When C<sub>12</sub>H<sub>9</sub>AuCl<sub>3</sub>N<sub>3</sub> (P-1) is calculated with r2SCAN+rVV10, the cell volume is 665.8 Å³ and the number of atoms in the cell is 56. When Ca<sub>2</sub>ScNbO<sub>6</sub> (Fm-3m) is calculated with SevenNet-0 (machine-learned potential), the volume of the unit cell (Z = 4) is 529.9 Å³.